orthorhombic CrRuV6 (space group Cmmm, orthorhombic) by r2SCAN meta-GGA (remark: metallic, and in good metals electrons carry most of the heat) => bulk modulus divided by modulus of rigidity 5.03, vl 6.21 km s⁻¹, shear wave velocity 2.46 km s⁻¹, Debye sound velocity vD 2.79 km s⁻¹, θD 354 K, κph,min 1.1 W/m·K
orthorhombic Si16Ta7W (space group P222, orthorhombic) by r2SCAN meta-GGA => modulus of rigidity (G) 127 GPa, modulus of elasticity 309 GPa
cubic Fe4P12Tb (space group Im-3, cubic), (211) surface plane, terminated by P over P and P by r2SCAN meta-GGA => work function 5.13 eV
tetragonal AgCu2S4Sb (space group I-4, tetragonal), temperature: 300 by r2SCAN+rVV10 (remark: without scattering by electrons) => max. principal κL (300 K, BTE, r2SCAN) 1.72 W/m·K, average lattice thermal conductivity κL at 300 K without isotope scattering (Boltzmann transport equation, r2SCAN) 1.68 W/m·K, BTE-calculated LTC along the a axis at 300 K using r2SCAN 1.72 W/m·K, phonon thermal conductivity along b at 300 K from r²SCAN Boltzmann transport calculations 1.72 W/m·K, κph ∥ c (300 K, BTE, r2SCAN) 1.59 W/m·K
KGdW2O8 (space group C2/c) by r2SCAN meta-GGA => AFM ordering temperature (TN) 0.42 K, magnetic transition temperature (MFA) 0.84 K, Weiss temperature -0.77 K, energy width of the spin-wave spectrum 0.069 meV, largest spin-wave velocity 0.035 km s⁻¹, lowest magnon propagation speed 0.02 km s⁻¹
tetragonal BaCu2P4 (space group I4/mmm, tetragonal) by r2SCAN meta-GGA => cell volume per atom 19.0 Å3/atom
Ca2MgBe2P2S2 (space group P-3m1), carriers: holes, per-atom: 0.1 by r2SCAN meta-GGA => superconducting Tc at 0.1 holes/atom (r2SCAN) 2.3 K, superconducting Tc from an anisotropic r2SCAN calculation at a hole concentration of 0.1 per atom 3.6 K, r2SCAN λep at a hole doping of 0.1 h⁺/atom 0.47, r2SCAN ωln for hole doping of 0.1 per atom 25.8 meV
Sb0.5Se0.33Ge0.17 glass by r2SCAN+rVV10 (remark: a learned potential made the glass; this method failed its lab check; its conductivities tend to be low) => AF thermal conductivity at 600 K 0.158 W/m·K
rhombohedral AlNb2V3 (space group R-3m, rhombohedral), under biaxial strain of +2.4% in the (11-20) plane by PET-OMAD-S (machine-learned potential) => softest optical mode frequency at q = 0 (negative if unstable) 126.1 1/cm
AgVS2 (space group P63/mmc) by r2SCAN meta-GGA (remark: With all its spins parallel, the crystal lies 24 meV per spin above this order in r2SCAN, which is far less than in the model. So its spins don't follow the model, and none of these values can be relied on) => average on-site plus induced spin moment μs per V 0.60 μ_B
Mn3NiRh4 (space group Pmmm) by r2SCAN meta-GGA => interband ε2 at 3 eV 23, interband ε2 at 5 eV 6.1
R-3c Al2O3(01-12) on P41212 SiO2(001) by r2SCAN+rVV10 => shortest film–substrate distance 1.68 angstrom, interface dipole -2.01 eV
monoclinic BO12S3Y (space group C2/c, monoclinic), Si-on-B substitution (Si_B), at the chemical potential limit most favorable to the defect by r2SCAN with HSE06 band edges => formation energy for EF in the middle of the band gap 2.40 eV
layered perovskite Li2O7SrTa2 (space group Cmcm, orthorhombic) by r2SCAN meta-GGA => electron Fröhlich coupling constant 2.37, polaronic binding energy of a conduction electron 188 meV, average longitudinal optical (LO) phonon energy 77 meV
monoclinic Ni2Pd2Sb4Zr3 (space group Pm, monoclinic) by r2SCAN + SOC (remark: The undoped crystal's own electrons and holes change the coefficient by 10 μV/K or more up to 10²¹ per cm³ at 300 K, up to 10²¹ at 600 K and up to 10²¹ at 900 K, and the second set's often at heavier doping and lower temperature too. Those values, of which some even have their sign reversed, hang on the overlap, and on giving electrons and holes the same relaxation time. HSE06 gives these bands no gap) => ratio of electrical conductivity to relaxation time at 300 K without doping 32 ×10¹⁸ per Ω m s, ratio of electrical conductivity to relaxation time at 600 K without doping 34 ×10¹⁸ per Ω m s, ratio of electrical conductivity to relaxation time at 900 K without doping 35 ×10¹⁸ per Ω m s
Fd-3m LiGa(111) on I-42m Cu2ZnGeS4(001) by r2SCAN+rVV10 (remark: this method failed a lab check: work of separation) => work of separation (WoS) 1.07 J m⁻²
SrPdVO5 (space group P-1), at 600 K by r2SCAN meta-GGA => lattice thermal conductivity κL 2.3 W/m·K, lattice thermal conductivity κ_pure of isotopically pure material 2.4 W/m·K, lattice thermal conductivity at a grain size of 100 nm 2.1 W/m·K, lattice thermal diffusivity (D_lat) 0.83 mm²/s, volumetric heat capacity at constant volume 2.82 MJ/(m³ K), heat-capacity-weighted phonon–phonon linewidth in per cent of frequency 5.4
tetragonal AgAuCu2 (space group P4/mmm, tetragonal) by PET-OMat-S (machine-learned potential) => formation energy per atom 0.00 eV atom⁻¹
RhAl7 (space group Fm-3m) by r2SCAN meta-GGA => mean atoms-in-molecules (AIM) basin volume for Rh 25.0 Å^3, mean atoms-in-molecules (AIM) basin volume for Al 13.7 Å^3
A-site-ordered perovskite Cu3Mn4O12Pr by r2SCAN meta-GGA (remark: 4f moments left out; the magnetic order is undecided) => net spin moment 0.50 μ_B/atom
Ni (100) with a TiC (100) overlayer by r2SCAN+rVV10 => work of separation (WoS) 3.57 J m⁻², shortest film–substrate distance 1.97 angstrom, contact potential difference -0.426 eV
ZnZr4S8 (space group R-3m) by r2SCAN meta-GGA => ρλ product along the least favorable axis 42.7 ×10⁻¹⁶ Ω m²
orthorhombic CCaCo2Si (space group Cmcm, orthorhombic) by r2SCAN meta-GGA => lightness in the CIE L*a*b* color space 77, redness (a*) -3, b* 3, C*ab 4
tetragonal Hf2ScZr5 (space group I4/mmm, tetragonal) by r2SCAN meta-GGA => R(450 nm) 49 %, R(550 nm) 55 %, R(633 nm) 59 %, R(650 nm) 60 %